1. NZn3Zr3 (space group Fd-3m): DFT (r2SCAN) energy above hull 0.0 meV/atom, cohesive energy 4.60 eV/atom, states at Fermi level 0.54 per eV per atom, unenhanced Sommerfeld coefficient 8.89 mJ/(mol K²), density 7.29 g/cm³
2. CoV (space group P4/mmm): PBEsol+DMFT electronic heat capacity coefficient γ 7.244 mJ/(mol K²)
3. NbTaW2 (space group P4mm): PBEsol+DMFT electronic heat capacity coefficient γ 5.904 mJ/(mol K²)
4. V4ZrC4 (space group I4/m): PBEsol+DMFT electronic heat capacity coefficient γ 13.572 mJ/(mol K²)
5. IrNiScTi (space group F-43m), (110) facet, 4.4 Å slab: PBEsol+DMFT electronic heat capacity coefficient γ 11.036 mJ/(mol K²)
6. SrCaMgAsP (space group Cmc21): PET-OMAD-S (machine-learned potential) lowest optical phonon at the zone centre (negative if imaginary) 78.19 cm⁻¹, mean linear thermal expansion coefficient at 300 K 15.74 10⁻⁶/K, mean Grüneisen parameter at 300 K 1.274, heat capacity at constant pressure at 300 K 118.65 J/(mol K), entropy at 298.15 K 164.25 J/(mol K)
7. Cs2PaSe4Y (space group P2/m): r2SCAN+rVV10 energy above hull 16 meV/atom, cohesive energy 4.73 eV/atom, states at Fermi level 0.50 per eV per atom, unenhanced Sommerfeld coefficient 9.36 mJ/(mol K²), density 5.77 g/cm³, formation energy with spin-orbit coupling -1.781 eV/atom
8. Cu3O12Pd4 (space group Im-3): DFT (r2SCAN) energy above hull 69 meV/atom, cohesive energy 3.74 eV/atom, states at Fermi level 0.38 per eV per atom, unenhanced Sommerfeld coefficient 17.3 mJ/(mol K²), density 6.68 g/cm³
9. a-C95H5 (at.%, 3.186 g/cm3): r2SCAN+rVV10 (remark: a learned potential made the glass; the glass is under strong stress) vibrational entropy at 300 K 0.391 k_B per atom, zero-point energy 182 meV/atom
10. Nb3Si (space group I-4): DFT (r2SCAN) isochoric heat capacity (50 K) 20.4 J/(mol K), isochoric heat capacity (100 K) 53.2 J/(mol K), isochoric heat capacity (200 K) 81.2 J/(mol K), isochoric heat capacity (298 K) 90.4 J/(mol K), isochoric heat capacity (600 K) 97.2 J/(mol K), isochoric heat capacity (1000 K) 98.8 J/(mol K)
11. GaRhRuZr (space group F-43m): DFT (r2SCAN) energy above hull 0.0 meV/atom, cohesive energy 5.90 eV/atom, states at Fermi level 0.07 per eV per atom, unenhanced Sommerfeld coefficient 0.64 mJ/(mol K²), density 9.86 g/cm³
12. AlEu2LiSi2 (space group Ibam): DFT (r2SCAN) energy above hull 0.0 meV/atom, cohesive energy 3.68 eV/atom, states at Fermi level 0.46 per eV per atom, unenhanced Sommerfeld coefficient 6.48 mJ/(mol K²), density 4.94 g/cm³
13. Co3Ge4PtZr2 (space group P-4m2): PBEsol+DMFT electronic heat capacity coefficient γ 15.66 mJ/(mol K²)
14. Al4La2Pt3Si2 (space group Cmmm): DFT (r2SCAN) energy above hull 18 meV/atom, cohesive energy 5.50 eV/atom, states at Fermi level 0.43 per eV per atom, unenhanced Sommerfeld coefficient 11.2 mJ/(mol K²), density 7.96 g/cm³, formation energy with spin-orbit coupling -1.078 eV/atom
15. B2MoTa2 (space group P4/mbm): DFT (r2SCAN) energy above hull 0.0 meV/atom, cohesive energy 7.55 eV/atom, states at Fermi level 0.21 per eV per atom, unenhanced Sommerfeld coefficient 2.50 mJ/(mol K²), density 13.14 g/cm³, formation energy with spin-orbit coupling -0.771 eV/atom
16. Y2PdPt4Al3 (space group P-4m2): DFT (r2SCAN) energy above hull 96 meV/atom, cohesive energy 5.70 eV/atom, states at Fermi level 0.37 per eV per atom, unenhanced Sommerfeld coefficient 8.6 mJ/(mol K²), density 10.42 g/cm³, formation energy with spin-orbit coupling -1.098 eV/atom
17. Sr2Au9Zn3 (space group C222): DFT (r2SCAN) energy above hull 16 meV/atom, cohesive energy 3.24 eV/atom, states at Fermi level 0.25 per eV per atom, unenhanced Sommerfeld coefficient 8.1 mJ/(mol K²), density 13.14 g/cm³, formation energy with spin-orbit coupling -0.469 eV/atom
18. Cu7Mn11O24 (space group P1): r2SCAN+U energy above hull 24 meV/atom, states at Fermi level 0.06 per eV per atom, unenhanced Sommerfeld coefficient 5.9 mJ/(mol K²), density 5.42 g/cm³
19. Fe12Nb3Ta (space group Im-3m): PBEsol+DMFT electronic heat capacity coefficient γ 143.20 mJ/(mol K²)
20. AsBi2S2 (space group C2/m): r2SCAN+rVV10 vibrational entropy (50 K) 37.0 J/(mol K), vibrational entropy (100 K) 83.5 J/(mol K), vibrational entropy (200 K) 152.5 J/(mol K), vibrational entropy (298 K) 198.5 J/(mol K), vibrational entropy (600 K) 283.5 J/(mol K), vibrational entropy (1000 K) 346.5 J/(mol K)
21. InMnPdRh (space group I-4m2): DFT (r2SCAN) energy above hull 0.0 meV/atom, cohesive energy 4.35 eV/atom, states at Fermi level 0.16 per eV per atom, unenhanced Sommerfeld coefficient 1.52 mJ/(mol K²), density 10.06 g/cm³
22. AsCuO6Rh (space group P-31c): DFT (r2SCAN) energy above hull 101 meV/atom, cohesive energy 4.15 eV/atom, states at Fermi level 0.23 per eV per atom, unenhanced Sommerfeld coefficient 4.77 mJ/(mol K²), density 6.23 g/cm³
23. Cu2I4Ni (space group I-42m): PBEsol+DMFT electronic heat capacity coefficient γ 29.757 mJ/(mol K²)
24. BeCdO2 (space group Pca21): PET-MAD, harmonic, at constant volume, on a structure that the potential relaxed and DFT didn't harmonic heat capacity at 298 K by a learned potential 70.0 J/(mol K)